First-principles data

Compound & Space group & Method & Result \\
\hline
copper gallium diselenide & P3m1 & OFR2 & unit cell volume 86.72 Å³; number of atoms in the cell 4 \\
Cd5 Hf4 Zn2 & P2/m & r²SCAN & unit cell volume 218.2 Å³; number of atoms in the cell 11; volume per atom 19.83 Å³ \\
C1 Si5 & I-4m2 & PBEsol & unit cell volume (12 atoms) 196.3 Å³ \\
carbon diselenide & Pbcn & r2SCAN+rVV10 & unit cell volume (12 atoms) 348.6 Å³ \\
2H-lead(II) iodide & - & r²SCAN & unit cell volume (3 atoms) 135.7 Å³ \\
Bi2Sb2STe5 & P2/m & HSE06+D3 & unit cell volume (10 atoms) 319.2 Å³; volume per atom 31.92 Å³ \\
YScN2 & I41/amd & PBE & unit cell volume (Z = 4) 210.7 Å³ \\
RbMoTeO6 & P-31c & PBEsol & unit cell volume 303.8 Å³; number of formula units Z 2 \\
Mo1 Re1 Se4 & Cm & PBE+D3(BJ) & unit cell volume 234.9 Å³; number of formula units Z 2 \\
La2 Lu1 Mg3 N3 O3 & C2/m & HSE06 & unit cell volume (24 atoms) 343.3 Å³ \\
VReSb4 & Cm & PET-OMAD-S (machine-learned potential) & unit cell volume 245.1 Å³; number of formula units Z 2 \\
KAg2AcI6 & R-3 & r2SCAN+rVV10 & unit cell volume (hexagonal axes, Z = 3) 1318 Å³; volume per atom 43.94 Å³ \\
Li1 S2 Sc1 & I41/amd & r2SCANh & unit cell volume 284.0 Å³; number of formula units Z 4; volume per atom 17.75 Å³ \\
ferric vanadate & I-4 & r2SCAN+U & unit cell volume 260.9 Å³; number of formula units Z 2 \\
O6 Sn1 Ti1 Y2 & P21/m & r2SCAN+rVV10 & unit cell volume (Z = 2) 295.4 Å³; volume per atom 14.77 Å³ \\
Al4 Pt3 Si1 Y2 & P-4m2 & r²SCAN & unit cell volume (Z = 1) 181.9 Å³; volume per atom 18.19 Å³ \\
Hf1 Li2 N2 & P-3m1 & r2SCAN+rVV10 & unit cell volume (Z = 1) 49.05 Å³; volume per atom 9.810 Å³ \\
As1 Mg1 Na3 & P-3m1 & r²SCAN & unit cell volume 259.5 Å³; number of formula units Z 2; volume per atom 25.95 Å³ \\
Fe2 La2 Ru1 Si6 Y1 & C2/m & r²SCAN & unit cell volume 431.1 Å³; number of formula units Z 2; volume per atom 17.96 Å³ \\
Ge3 N5 Y1 & Pna21 & r²SCAN & unit cell volume 459.0 Å³; number of atoms in the cell 36; volume per atom 12.75 Å³ \\
S1 Se1 Zn2 & P-4m2 & PET-OMat-S+D3(BJ) (machine-learned potential) & unit cell volume 84.06 Å³; number of formula units Z 1; volume per atom 21.01 Å³ \\
NbPtGa & F-43m & LDA & unit cell volume (12 atoms) 211.1 Å³ \\
Co4 Cu1 Sc5 & P4/mmm & PET-OMat-S (machine-learned potential) & unit cell volume (10 atoms) 156.2 Å³ \\
Ir1 Ni3 Sc4 & Pmmm & r²SCAN & unit cell volume (Z = 1) 127.1 Å³; volume per atom 15.89 Å³ \\